Calculated properties

## Sc₄RuPd₂Zn in C2/m
r2SCAN results
unit-cell volume: 281.5 Å³
number of formula units Z: 2
volume per atom: 17.60 Å³

## In₂TeS₂ in R3m
r²SCAN+rVV10 results
unit-cell volume (hexagonal axes): 407.6 Å³
number of atoms in the cell: 15